Calculated properties

formula & symmetry & functional & remark & result \\
\hline
Bi3AlSe6 & R3m & r2SCAN+D3(BJ) & - & volume of the conventional unit cell (hexagonal axes) 809.7 Å³; number of atoms in the cell 30 \\
Si & Ia-3 & WC & - & conventional cell volume 293.7 Å³; number of atoms in the cell 16; volume per atom 18.36 Å³ \\
Ca3Pt2Au & Cmmm & r²SCAN & - & cell volume 260.8 Å³; number of atoms in the cell 12 \\
CsPrS2 & R-3m & r2SCAN+rVV10 & - & cell volume (hexagonal axes, 12 atoms) 377.0 Å³; volume per atom 31.42 Å³ \\
beta-cristobalite SiO2 & I-42d & BKS (force field) & doubtful & unit cell volume (Z = 4) 203.1 Å³ \\
Zr2Co & Immm & r²SCAN & - & conventional cell volume 226.9 Å³; number of atoms in the cell 12; volume per atom 18.91 Å³ \\
Ti2TaIr & Ama2 & PET-MAD-S 1.6 (machine-learned potential) & - & unit-cell volume (Z = 4) 257.7 Å³ \\
Cu2AlInTe4 & I-4 & PET-OMAD-S (machine-learned potential) & - & volume of the conventional unit cell 453.4 Å³; number of formula units Z 2 \\